| Crystal | Space group | Case | Theory | Remark | Result |
|---|---|---|---|---|---|
| TaCoB$_3$(111) slab | No. 63 | spin polarisation off | r²SCAN | - | surface energy γ 2.3 J m⁻² |
| orthorhombic perovskite YScO$_3$(100) with a B2 NdZn(100) overlayer | - | - | r2SCAN+rVV10 | - | shortest interatomic distance across the interface 2.36 Å; interfacial dipole energy 0.55 eV |
| Ga$_3$AlAs$_2$Sb$_2$ | No. 25 | biaxially strained by -0.8% in the (100) plane | rev-vdW-DF2 | - | strain-induced change in total energy 1.127 meV/atom; mean in-plane normal stress in the tension-positive convention -0.893 GPa |
| RhPdZnAl | No. 99 | under an applied pressure of 12 GPa | MACE-MPA-0 (machine-learned potential) | - | min. optical phonon freq. at Γ (imag. as negative) 130.9 cm-1 |
| Sc$_2$Ta$_2$W$_3$Re$_2$(11$\bar{2}$0) slab | No. 164 | - | r2SCAN+rVV10 | - | surface energy γ 3.1 J m⁻² |
| Sc3Mn2Ga9 | Immm | neutral Sc vacancy, site 4i at 0 0 0.3, Sc-rich | r²SCAN | - | defect formation energy without geometry optimisation 2.41 eV; change in net magnetisation 0.6 μB |
| Nb$_3$SCl$_7$ | No. 156 | - | r2SCAN+rVV10 | - | energy above hull (E$_{hull}$) 0.0 meV/atom; cohesive energy E$_c$ 4.62 eV/atom; density 3.82 g/cm3 |
| HfZr3Al8 | P3m1 | - | r²SCAN | metallic, and in good metals electrons carry most of the heat | ratio of bulk modulus to shear modulus 1.23; speed of sound (longitudinal) 6.96 km s⁻¹; shear-wave speed c$_s$ 4.35 km s⁻¹; mean sound velocity v$_m$ 4.79 km s⁻¹; Debye temperature 550 K; κ$_{min}$ 1.3 W m⁻¹ K⁻¹ |
| amorphous La56Al33Zr11 oxide | - | - | r2SCAN+rVV10 | a learned potential made the glass | harmonic heat capacity at 500 K 0.471 kJ/(kg K); harmonic heat capacity at 600 K 0.486 kJ/(kg K) |
| Ba$_2$ZnGa$_3$Ge$_4$ | No. 115 | - | r²SCAN | - | (ρλ)_max (worst transport axis) 161 ×10⁻¹⁶ Ω m² |
| Cu in contact with a-HfSiO$_4$ | - | - | r2SCAN with HSE06 band edges | a learned potential made the glass; doubtful | p-type Schottky barrier 4.288 eV |
| CsV2SbO8 | P-3 | - | HSE06 | - | computed band gap E$_g$ 4.5 eV |
| HgAs$_4$ | No. 14 | - | r2SCAN+rVV10 | - | bulk modulus B 34 GPa |
| CsTmCdTe$_3$(011) slab | No. 63 | terminated by Cd over Te, from the bulk band edges | r2SCAN+rVV10 | 4f levels left out | surface ionization potential 4.8 eV |
| Nd$_4$FeOS$_6$ | No. 186 | - | r²SCAN | - | density 5.50 g/cm3 |
| C18H16N2S3 | C2/c | - | r2SCAN+rVV10 | - | electron effective mass m$_n$* (density of states) 6.8 mₑ; effective density of states in the conduction band at room temperature 4.4e+20 cm^-3; energy separation between the two lowest conduction bands 0.00 eV; valence-band hole effective mass 18 mₑ; DOS effective mass m*$_{DOS}$ (holes) 11 mₑ; hole effective density of states (Nv) at room temperature 9.8e+20 cm^-3 |